Within r2SCAN, RuIrCu (space group P4/nmm) is found to have a bulk modulus of 263 GPa.